At the PBEsol+D3 level, Al2GaInN4 in No. 156 shows a hole effective mass (harmonic mean over directions) of 0.653 m₀.

At the DFT-r2SCAN level, PbSrBa in No. 216 shows a calculated band gap of 0.46 eV.

At the DFT-r2SCAN level, CoBa2H5 in No. 107 shows a density ρ of 4.60 g cm⁻³, an energy above the convex hull of competing phases of 47 meV atom⁻¹ and a cohesive energy of 3.06 eV/atom.

According to optB88-vdW, a 2D form of FeOCl in No. 59 (3 layers) (remark: not the ground state) has a cleaving energy of 0.27 J/m².

According to DFT-PBEsol, NiSi3P4 in I-42m (remark: without LO-TO splitting) has an ω_max(Γ) of 500 cm^-1.

At the r2SCAN+rVV10 level, KGeBrF2 in P21 shows an average volume per atom of 24.3 Å³/atom.

According to HSEsol, Zr4I5Br3 in No. 8 has a ΔH_f of -1.24 eV/atom.

At the mBJ+SOC level, RbMg2AsS in I-4m2 (remark: doubtful) shows a hole effective mass (harmonic mean over directions) of 3.210 m₀.